DFT results

Q: What does r²SCAN+U give for the (112̄0) surface plane of RuCoSrO₆ (space group No. 149) (outermost layer half a plane of O, subsurface half a plane of O and O)?
A: The m_loc of the uppermost Ru sites is 0.05 μ_B.

Q: What does r²SCAN+U give for the (010) surface plane of CrBa₂O₄ (space group No. 14) (outermost layer half a plane of Ba₂O₂, subsurface Ba, pattern: 2 of 2 that end so)?
A: The m_loc of the uppermost Cr sites is 1.46 μ_B.

Q: What does r²SCAN+U give for the (100) surface plane of CrSrF₄ (space group No. 140) (outermost layer 2 F, subsurface SrCr)?
A: The m_loc of the uppermost Cr sites is 2.97 μ_B.